First-principles data

- Mg₂InIrO₆ (R3): DFT-r2SCAN mean spins with what they induce (Ir) 1.91 μB
- Ca₂VO₄ (I-42d): r2SCAN+U mean spins with what they induce (V) 1 μB
- SrCr(PO₄)₂ (C2/m): r2SCAN+U mean spins with what they induce (Cr) 2 μB
- EuTiF6 (Fm-3m): r2SCAN+U mean spins with what they induce (Eu) 6.99 μB